DFT results

* Rb2CrF5 (space group Pnma): r2SCAN+U elastic stiffness constant C44 23.3 GPa, elastic stiffness constant C55 21.4 GPa, elastic stiffness constant C66 21.8 GPa
* SrCaCuAu (space group Amm2): r2SCAN elastic stiffness constant C11 68.2 GPa, elastic stiffness constant C12 31.9 GPa, elastic stiffness constant C13 31.4 GPa, elastic stiffness constant C22 57.5 GPa, elastic stiffness constant C23 29.6 GPa, elastic stiffness constant C33 55.3 GPa